DFT results

HSE run on triclinic C6H12MnN8O4 (P-1) finished: high-frequency dielectric constant ε∞ = 3.05, refractive index n = 1.75, linear birefringence = 0.355, optical reflectivity at photon energies below Eg = 0.074, electronic polarizability αe = 28.7 Å³ per formula unit
r²SCAN run on ScPt2Au (I4/mmm) finished: Re(ε) at 633 nm = 3.8, ε″(633 nm) = 30
r2SCAN+U+rVV10 run on RbNiRuCl6 (P312) finished: hull distance = 50 meV per atom, mass density = 3.15 g/cm³
r²SCAN run on orthorhombic AlB12C6N10 (Amm2) finished: decomposition energy ΔEd (compound minus competing phases) = 93 meV per atom